Simulation summary

Calculations on Pb2Mg(BO3)2 (space group C2/m) with r²SCAN yield an electric field gradient (EFG) V_zz at boron nuclei of 2.70 ×10²¹ V/m², a B-site field-gradient asymmetry parameter of 0.02, a B quadrupolar coupling magnitude of 2.65 MHz and a highest B NQR frequency of 1.32 MHz.

Calculations on SnTa3S6 (space group P63/mcm) with r²SCAN yield an electric field gradient (EFG) V_zz at tin nuclei of -1.29 ×10²¹ V/m², a Sn-site field-gradient asymmetry parameter of 0.00, an electric field gradient (EFG) V_zz at sulfur nuclei of 2.80 ×10²¹ V/m², a S-site field-gradient asymmetry parameter of 0.51, a S quadrupolar coupling magnitude of 4.69 MHz and a highest S NQR frequency of 2.45 MHz.

Calculations on KPtS2O9 (space group P-1) with r²SCAN yield an electric field gradient (EFG) V_zz at potassium nuclei of 0.68 ×10²¹ V/m², a K-site field-gradient asymmetry parameter of 0.90, a K quadrupolar coupling magnitude of 0.992 MHz and a highest K NQR frequency of 0.559 MHz.

With r²SCAN, we obtain for TiCoRuZn (space group P4mm) an electric field gradient (EFG) V_zz at zinc nuclei of -0.17 ×10²¹ V/m², a Zn-site field-gradient asymmetry parameter of 0.00, a Zn quadrupolar coupling magnitude of 0.512 MHz and a highest Zn NQR frequency of 0.154 MHz.

Calculations on Ba2Ag4Sn3Ge (space group P-4m2) with r²SCAN yield an electric field gradient (EFG) V_zz at barium nuclei of 2.54 ×10²¹ V/m², a Ba-site field-gradient asymmetry parameter of 0.31, a Ba quadrupolar coupling magnitude of 14.5 MHz, a highest Ba NQR frequency of 7.37 MHz, an electric field gradient (EFG) V_zz at germanium nuclei of -10.2 ×10²¹ V/m² and a Ge-site field-gradient asymmetry parameter of 0.00.

Calculations on Li2AgP4O12 (space group P-1) with r²SCAN yield an electric field gradient (EFG) V_zz at lithium nuclei of 0.084 ×10²¹ V/m², a Li-site field-gradient asymmetry parameter of 0.69, a Li quadrupolar coupling magnitude of 0.081 MHz, a highest Li NQR frequency of 0.044 MHz, an electric field gradient (EFG) V_zz at silver nuclei of 1.02 ×10²¹ V/m² and an Ag-site field-gradient asymmetry parameter of 0.55.

Calculations on Sc3Cu2 (space group P4/mbm) with r²SCAN yield an electric field gradient (EFG) V_zz at copper nuclei of -3.89 ×10²¹ V/m², a Cu-site field-gradient asymmetry parameter of 0.79, a Cu quadrupolar coupling magnitude of 20.7 MHz and a highest Cu NQR frequency of 11.4 MHz.

Calculations on Ca3Y3ScSe8 (space group R-3m) with r2SCAN+rVV10 yield an electric field gradient (EFG) V_zz at calcium nuclei of -0.40 ×10²¹ V/m², a Ca-site field-gradient asymmetry parameter of 0.47, a Ca quadrupolar coupling magnitude of 0.390 MHz, a highest Ca NQR frequency of 0.082 MHz, an electric field gradient (EFG) V_zz at yttrium nuclei of 1.14 ×10²¹ V/m² and an Y-site field-gradient asymmetry parameter of 0.52.

Calculations on C3H6AgClN4 (space group Pnma) with r2SCAN+rVV10 yield an electric field gradient (EFG) V_zz at silver nuclei of -25.0 ×10²¹ V/m², an Ag-site field-gradient asymmetry parameter of 0.45, an electric field gradient (EFG) V_zz at chlorine nuclei of 8.62 ×10²¹ V/m², a Cl-site field-gradient asymmetry parameter of 0.03, a Cl quadrupolar coupling magnitude of 17.0 MHz and a highest Cl NQR frequency of 8.51 MHz.

With r²SCAN, we obtain for Ca2Ta2O6F (space group Fd-3m) an electric field gradient (EFG) V_zz at calcium nuclei of -0.87 ×10²¹ V/m², a Ca-site field-gradient asymmetry parameter of 0.00, a Ca quadrupolar coupling magnitude of 0.853 MHz, a highest Ca NQR frequency of 0.183 MHz, an electric field gradient (EFG) V_zz at tantalum nuclei of 18.4 ×10²¹ V/m² and a Ta-site field-gradient asymmetry parameter of 0.00.

With r²SCAN, we obtain for CaIn4Ga2 (space group P4/nbm) an electric field gradient (EFG) V_zz at calcium nuclei of -0.48 ×10²¹ V/m², a Ca-site field-gradient asymmetry parameter of 0.00, a Ca quadrupolar coupling magnitude of 0.478 MHz, a highest Ca NQR frequency of 0.102 MHz, an electric field gradient (EFG) V_zz at indium nuclei of -12.1 ×10²¹ V/m² and an In-site field-gradient asymmetry parameter of 0.81.

Calculations on ZnSc2VO6 (space group P1) with r2SCAN+U yield an electric field gradient (EFG) V_zz at zinc nuclei of 6.16 ×10²¹ V/m², a Zn-site field-gradient asymmetry parameter of 0.04, a Zn quadrupolar coupling magnitude of 18.2 MHz, a highest Zn NQR frequency of 5.45 MHz, an electric field gradient (EFG) V_zz at vanadium nuclei of 6.27 ×10²¹ V/m² and a V-site field-gradient asymmetry parameter of 0.24.

Calculations on V12Si3P (space group Pmmm) with r²SCAN yield an electric field gradient (EFG) V_zz at phosphorus nuclei of -0.31 ×10²¹ V/m² and a P-site field-gradient asymmetry parameter of 0.38.

With r²SCAN, we obtain for MnPt2Cu (space group P4/mmm) an electric field gradient (EFG) V_zz at manganese nuclei of -1.66 ×10²¹ V/m², a Mn-site field-gradient asymmetry parameter of 0.53, a Mn quadrupolar coupling magnitude of 13.2 MHz, a highest Mn NQR frequency of 3.78 MHz, an electric field gradient (EFG) V_zz at copper nuclei of -1.50 ×10²¹ V/m² and a Cu-site field-gradient asymmetry parameter of 0.17.

Calculations on BaPt3Al5 (space group Cmcm) with r²SCAN yield an electric field gradient (EFG) V_zz at barium nuclei of 1.08 ×10²¹ V/m², a Ba quadrupolar coupling magnitude of 6.16 MHz and a highest Ba NQR frequency of 3.16 MHz.

Calculations on Pb2TiO(AsO4)2 (space group P21/c) with r²SCAN yield an electric field gradient (EFG) V_zz at titanium nuclei of -7.34 ×10²¹ V/m², a Ti-site field-gradient asymmetry parameter of 0.08, a Ti quadrupolar coupling magnitude of 43.8 MHz and a highest Ti NQR frequency of 9.38 MHz.

With r²SCAN, we obtain for Na3In2RhO6 (space group C2/m) an electric field gradient (EFG) V_zz at indium nuclei of 5.96 ×10²¹ V/m², an In-site field-gradient asymmetry parameter of 0.08, an In quadrupolar coupling magnitude of 111 MHz, a highest In NQR frequency of 18.5 MHz, an electric field gradient (EFG) V_zz at rhodium nuclei of -1.98 ×10²¹ V/m² and a Rh-site field-gradient asymmetry parameter of 0.16.

With r2SCAN+U+rVV10, we obtain for Fr2MnCl6 (space group Fm-3m) an electric field gradient (EFG) V_zz at francium nuclei of 0.015 ×10²¹ V/m², a Fr-site field-gradient asymmetry parameter of 0.00, an electric field gradient (EFG) V_zz at manganese nuclei of 0.00 ×10²¹ V/m², an electric field gradient (EFG) V_zz at chlorine nuclei of 20.0 ×10²¹ V/m², a Cl-site field-gradient asymmetry parameter of 0.00 and a Cl quadrupolar coupling magnitude of 39.5 MHz.

Calculations on KTl2Pb2Br7 (space group Imm2) with r2SCAN+rVV10 yield an electric field gradient (EFG) V_zz at potassium nuclei of -1.04 ×10²¹ V/m², a K-site field-gradient asymmetry parameter of 0.84, a K quadrupolar coupling magnitude of 1.52 MHz, a highest K NQR frequency of 0.843 MHz, an electric field gradient (EFG) V_zz at thallium nuclei of 1.50 ×10²¹ V/m² and a Tl-site field-gradient asymmetry parameter of 0.99.

With r²SCAN, we obtain for Sr2MgPt3Sb4 (space group P-4m2) an electric field gradient (EFG) V_zz at strontium nuclei of 2.11 ×10²¹ V/m², a Sr-site field-gradient asymmetry parameter of 0.30, a Sr quadrupolar coupling magnitude of 15.6 MHz, a highest Sr NQR frequency of 2.58 MHz, an electric field gradient (EFG) V_zz at magnesium nuclei of -0.56 ×10²¹ V/m² and a Mg-site field-gradient asymmetry parameter of 0.00.

Calculations on C13H14Cl2N2Zn (space group P21/m) with r2SCAN+rVV10 yield an electric field gradient (EFG) V_zz at nitrogen nuclei of -5.78 ×10²¹ V/m², a N-site field-gradient asymmetry parameter of 0.04, a N quadrupolar coupling magnitude of 2.86 MHz, a highest N NQR frequency of 2.17 MHz, an electric field gradient (EFG) V_zz at zinc nuclei of 3.55 ×10²¹ V/m² and a Zn-site field-gradient asymmetry parameter of 0.27.

With r²SCAN, we obtain for Cu5Ge2S7 (space group C2) an electric field gradient (EFG) V_zz at germanium nuclei of 6.30 ×10²¹ V/m², a Ge-site field-gradient asymmetry parameter of 0.07, a Ge quadrupolar coupling magnitude of 29.9 MHz and a highest Ge NQR frequency of 4.98 MHz.

Calculations on SrMnBi2 (space group I4/mmm) with r2SCAN+rVV10 yield an electric field gradient (EFG) V_zz at strontium nuclei of 0.04 ×10²¹ V/m², an electric field gradient (EFG) V_zz at manganese nuclei of 1.13 ×10²¹ V/m², a Mn-site field-gradient asymmetry parameter of 0.00, a Mn quadrupolar coupling magnitude of 9.02 MHz and a highest Mn NQR frequency of 2.71 MHz.

With r2SCAN+rVV10, we obtain for Zn2PtBr8 (space group C2/m) an electric field gradient (EFG) V_zz at zinc nuclei of -4.18 ×10²¹ V/m², a Zn-site field-gradient asymmetry parameter of 0.76, a Zn quadrupolar coupling magnitude of 12.3 MHz and a highest Zn NQR frequency of 3.39 MHz.